Computed values

DFT-r2SCAN gives CePtAl<sub>2</sub> in Cmcm, #63 an energy above hull of 0.0 meV/atom, a cohesive energy of 5.18 eV/atom, a states at Fermi level of 0.59 per eV per atom, an unenhanced Sommerfeld coefficient of 5.56 mJ/(mol K²), a density of 7.79 g/cm³ and a formation energy with spin-orbit coupling of -0.973 eV/atom. DFT-r2SCAN predicts that Fe<sub>7</sub>GaN<sub>2</sub> in Fm-3m, #225 has an energy above hull of 123 meV/atom, a cohesive energy of 4.57 eV/atom, a states at Fermi level of 0.62 per eV per atom, an unenhanced Sommerfeld coefficient of 14.6 mJ/(mol K²) and a density of 7.42 g/cm³. DFT-r2SCAN gives ScPtSn in P-62m an energy above hull of 36 meV/atom, a cohesive energy of 5.39 eV/atom, a states at Fermi level of 0.32 per eV per atom, an unenhanced Sommerfeld coefficient of 2.25 mJ/(mol K²), a density of 10.17 g/cm³ and a formation energy with spin-orbit coupling of -1.059 eV/atom. DFT-r2SCAN gives TbPd2Ge in Pnma an energy above hull of 0.0 meV/atom, a states at Fermi level of 0.33 per eV per atom, an unenhanced Sommerfeld coefficient of 3.12 mJ/(mol K²) and a density of 10.11 g/cm³. DFT-r2SCAN predicts that LaPd<sub>3</sub>Si<sub>2</sub> in C2/m, #12 has an energy above hull of 7 meV/atom, a cohesive energy of 5.16 eV/atom, a states at Fermi level of 0.44 per eV per atom, an unenhanced Sommerfeld coefficient of 6.18 mJ/(mol K²) and a density of 8.05 g/cm³. DFT-r2SCAN predicts that Ce<sub>5</sub>Am<sub>3</sub>N<sub>8</sub> in R-3m, #166 has an energy above hull of 2 meV/atom, a cohesive energy of 5.62 eV/atom, a states at Fermi level of 0.88 per eV per atom, an unenhanced Sommerfeld coefficient of 33.4 mJ/(mol K²) and a density of 9.94 g/cm³. DFT-r2SCAN predicts that SrCo<sub>2</sub>P<sub>2</sub>N in I4/mmm, #139 has an energy above hull of 39 meV/atom, a cohesive energy of 4.63 eV/atom, a states at Fermi level of 0.33 per eV per atom, an unenhanced Sommerfeld coefficient of 4.68 mJ/(mol K²) and a density of 5.83 g/cm³. DFT-r2SCAN predicts that Ag<sub>5</sub>In<sub>2</sub>Ga<sub>2</sub> in C2/m, #12 has an energy above hull of 61 meV/atom, a cohesive energy of 2.74 eV/atom, a states at Fermi level of 0.30 per eV per atom, an unenhanced Sommerfeld coefficient of 6.30 mJ/(mol K²) and a density of 8.75 g/cm³. DFT-r2SCAN predicts that Y3NbFe8 in R3m has an energy above hull of 51 meV/atom, a cohesive energy of 4.64 eV/atom, a states at Fermi level of 0.29 per eV per atom, an unenhanced Sommerfeld coefficient of 8.2 mJ/(mol K²) and a density of 7.03 g/cm³. DFT-r2SCAN gives SrAu<sub>4</sub>In<sub>5</sub> in C2/m, #12 an energy above hull of 88 meV/atom, a cohesive energy of 3.15 eV/atom, a states at Fermi level of 0.29 per eV per atom, an unenhanced Sommerfeld coefficient of 6.8 mJ/(mol K²), a density of 9.59 g/cm³ and a formation energy with spin-orbit coupling of -0.407 eV/atom. DFT-r2SCAN predicts that Sr2Rh2Zn15 in R-3m has an energy above hull of 59 meV/atom, a cohesive energy of 2.18 eV/atom, a states at Fermi level of 0.38 per eV per atom, an unenhanced Sommerfeld coefficient of 16.9 mJ/(mol K²) and a density of 7.30 g/cm³. DFT-r2SCAN gives Zr2FeRu in P4/mmm an energy above hull of 64 meV/atom, a cohesive energy of 5.96 eV/atom, a states at Fermi level of 0.41 per eV per atom, an unenhanced Sommerfeld coefficient of 3.84 mJ/(mol K²) and a density of 8.36 g/cm³. DFT-r2SCAN predicts that SmAuAl in Pnma, #62 (remark: 4f levels left out) has an energy above hull of 0.0 meV/atom, a states at Fermi level of 0.58 per eV per atom, an unenhanced Sommerfeld coefficient of 4.11 mJ/(mol K²), a density of 9.61 g/cm³ and a formation energy with spin-orbit coupling of -0.858 eV/atom. DFT-r2SCAN predicts that Zr<sub>3</sub>Ti<sub>4</sub> in P6<sub>3</sub>/m, #176 has an energy above hull of 55 meV/atom, a cohesive energy of 5.06 eV/atom, a states at Fermi level of 0.94 per eV per atom, an unenhanced Sommerfeld coefficient of 15.47 mJ/(mol K²) and a density of 5.54 g/cm³. DFT-r2SCAN gives PrPd2Si2 in I4/mmm an energy above hull of 0.0 meV/atom, a states at Fermi level of 0.43 per eV per atom, an unenhanced Sommerfeld coefficient of 5.00 mJ/(mol K²) and a density of 7.61 g/cm³. DFT-r2SCAN gives HfGa<sub>2</sub> in Cmmm, #65 an energy above hull of 0.0 meV/atom, a cohesive energy of 4.52 eV/atom, a states at Fermi level of 0.28 per eV per atom, an unenhanced Sommerfeld coefficient of 2.01 mJ/(mol K²), a density of 10.22 g/cm³ and a formation energy with spin-orbit coupling of -0.501 eV/atom.